Calculated properties

| Crystal | Symmetry | Method | Result |
|---|---|---|---|
| Lu$_{15}$Co$_{16}$Ni$_{17}$ | F$\bar{4}$3m | r2SCAN | unit-cell volume (192 atoms) 2755 Å³ |
| TiNi2Al3 | P4/mmm | r2SCAN | unit-cell volume (Z = 1) 78.89 Å³ |
| rocksalt magnesium oxide | - | LDA | unit-cell volume (Z = 4) 72.18 Å³ |
| Cs2HfBrCl4I | I4mm | HSE06 | unit-cell volume (Z = 2) 667.1 Å³ |
| L21 Ni$_{2}$MnIn | - | CHGNet 0.3.0 (machine-learned potential) | unit-cell volume (Z = 4) 221.9 Å³ |
| MgGe2O5 | Pbam | SevenNet-0 (machine-learned potential) | unit-cell volume (Z = 4) 334.2 Å³ |
| RbCl$_{2}$F | P4/mmm | LAK | unit-cell volume (4 atoms) 105.5 Å³ |
| Pt2NiAl3 | Ibam | LAK | unit-cell volume (24 atoms) 402.9 Å³ |
| wurtzite magnesium telluride | - | PBEsol | unit-cell volume (Z = 2) 133.6 Å³ |
| BiSb3O8 | C2 | r2SCAN | unit-cell volume 311.4 Å³; number of formula units Z 2; volume per atom 12.97 Å³ |
| La$_{2}$CoPdC | P4/mmm | r2SCAN | unit-cell volume (Z = 1) 101.7 Å³ |
| MoNb$_{2}$CN$_{2}$ | P3m1 | r2SCAN | unit-cell volume (6 atoms) 64.47 Å³; volume per atom 10.75 Å³ |
| LaZrSb | I4/mmm | r2SCAN | unit-cell volume (Z = 4) 339.6 Å³ |
| Sn5Se6 | C2/m | r2SCAN | unit-cell volume 608.3 Å³; number of formula units Z 2 |
| Al2PBi | R-3m | PBEsol | unit-cell volume (hexagonal axes) 245.7 Å³; number of formula units Z 3 |
| AgCu$_{4}$AuSn$_{2}$ | Pmm2 | PBEsol | unit-cell volume 122.9 Å³; number of formula units Z 1 |
| ScZr$_{2}$N$_{3}$ | P$\bar{3}$m1 | PBEsol | unit-cell volume 69.43 Å³; number of formula units Z 1 |
| MgZrCSe | P3m1 | r²SCAN+SOC | unit-cell volume 88.35 Å³; number of atoms in the cell 4 |
| ZrRh2 | P63/mmc | PBEsol | unit-cell volume (6 atoms) 94.40 Å³ |
| gallium vanadate (GaVO$_{4}$) | P1 | PET-MAD-S 1.6+D3(BJ) (machine-learned potential) | unit-cell volume (24 atoms) 278.1 Å³ |
| HgBeS$_{2}$ | I$\bar{4}$2d | r²SCAN+rVV10 | unit-cell volume 304.0 Å³; number of formula units Z 4; volume per atom 19.00 Å³ |
| Hf$_{2}$Ti$_{2}$SnS$_{10}$ | C2/m | r²SCAN+D3(BJ) | unit-cell volume 636.8 Å³; number of atoms in the cell 30 |
| TiRhZn | Cmcm | PBEsol | unit-cell volume (12 atoms) 175.3 Å³ |
| Ge$_{4}$SbPTe$_{4}$ | R3m | r2SCAN | unit-cell volume (hexagonal axes, 30 atoms) 818.4 Å³ |
| FeSn8 | P-62m | r²SCAN+rVV10 | unit-cell volume (Z = 1) 221.6 Å³ |
| Sc3Pd2In4 | P-6 | AM05 | unit-cell volume (9 atoms) 179.1 Å³; volume per atom 19.90 Å³ |
| Pt$_{2}$Ni$_{3}$Pb$_{4}$ | P3m1 | r2SCAN | unit-cell volume (9 atoms) 171.0 Å³; volume per atom 19.00 Å³ |
| Co$_{2}$NBr | C2 | r²SCAN+rVV10 | unit-cell volume (Z = 4) 242.2 Å³ |
| iron (Fe) | Fm$\bar{3}$m | SevenNet-0 (machine-learned potential) | unit-cell volume 42.66 Å³; number of atoms in the cell 4 |
| MoMnAs | P4$_{2}$/mmc | r2SCAN | unit-cell volume 90.04 Å³; number of atoms in the cell 6 |
| orthorhombic magnesium silicon nitride | Pna2$_{1}$ | PET-OMat-S+D3(BJ) (machine-learned potential) | unit-cell volume (16 atoms) 169.2 Å³ |
| MgCdSi$_{2}$P$_{4}$ | I$\bar{4}$ | r²SCAN+rVV10 | unit-cell volume 334.1 Å³; number of atoms in the cell 16; volume per atom 20.88 Å³ |